We ran r2SCAN on CrSi<sub>2</sub> in I4/mmm and found that its magnetic moment is 0.00 μB per formula unit. We ran HSE06 on GeOF2 in Cc and found that its magnetic moment is 0.00 μB per formula unit. We ran r²SCAN+U on K3Fe5F15 in Pbam and found that its total magnetic moment per formula unit is 0.18 μB. We ran r2SCAN on Mo<sub>2</sub>P<sub>3</sub>V in P6<sub>3</sub>/mmc and found that its total spin moment per formula unit is 0.00 μB. We ran r2SCAN on HfK<sub>2</sub>O<sub>3</sub> in Pnma and found that its total magnetic moment per formula unit is 0.00 μB. When calcite-type VBO3 in R-3c is calculated with AM05, the total spin moment is 2.0 μB/formula unit. We ran r2SCAN on MnIrSn in P4/nmm and found that its net moment per formula unit is 4.3 μB. We ran PBEsol+SOC on CoCrNiPt in Pmmm (remark: doubtful; another spin order may be lower) and found that its total magnetic moment is 2.22 μB/formula unit. When Li<sub>2</sub>MoNi<sub>3</sub>O<sub>8</sub> in P6<sub>3</sub>mc is calculated with r2SCAN (remark: another spin order may be lower), the net moment per formula unit is 4.00 μB. We ran r²SCAN+rVV10 on BS<sub>4</sub> in I4<sub>1</sub>/amd (remark: the magnetic order is undecided) and found that its magnetic moment is 0.77 μB per formula unit. We ran r2SCAN on Cd<sub>3</sub>Ga<sub>4</sub>MoO<sub>12</sub> in Ia-3 and found that its magnetic moment per formula unit is 0.00 μB. We ran r2SCAN on Ga<sub>4</sub>InRh<sub>5</sub> in P4/mmm and found that its magnetic moment is 0.00 μB/formula unit. When CdGd<sub>2</sub>Se<sub>4</sub> in Fd-3m is calculated with r2SCAN, the net magnetic moment is 0.00 μB per formula unit. When tetragonal perovskite CrF<sub>3</sub>K is calculated with r²SCAN+U, the magnetic moment per formula unit is 0.00 μB. When PbSb<sub>2</sub> in P4/nmm is calculated with r²SCAN+rVV10, the magnetic moment is 0.00 μB/formula unit. When As<sub>2</sub>PdTe<sub>2</sub> in R-3m is calculated with rev-vdW-DF2, the total magnetic moment is 0.00 μB per formula unit. When Ag<sub>2</sub>Ti in Cmcm is calculated with r2SCAN (remark: not the ground state), the magnetic moment is 0.74 μB per formula unit. We ran HSE06 on BSe in P6<sub>3</sub>/mmc and found that its total magnetic moment is 0.00 μB/formula unit. We ran MVS on Ta2FeIr2CoAl2 in P-4m2 (remark: another spin order may be lower) and found that its total spin moment is 3.03 μB per formula unit. When Sr2PtAlO6 in P-1 is calculated with r2SCAN, the total magnetic moment is 0.00 μB per formula unit. When O<sub>2</sub>Pr<sub>2</sub>S in P6<sub>3</sub>/mmc is calculated with r²SCAN+rVV10 (remark: 4f moments left out), the magnetic moment per formula unit is 0.00 μB. When ScPt2 in I41/amd is calculated with r2SCAN, the magnetic moment per formula unit is 0.00 μB. When CuF<sub>6</sub>Pb in P-3 is calculated with PBEsol (remark: doubtful), the magnetic moment is 0.36 μB per formula unit. When IrS<sub>4</sub>Sn in C2/m is calculated with r²SCAN+rVV10, the net magnetic moment is 0.00 μB/formula unit.